SCAN run on B2AsN [P-4m2, No. 115] finished: mixing energy relative to BN and BAs in the F-43m structure = 755.1 meV atom⁻¹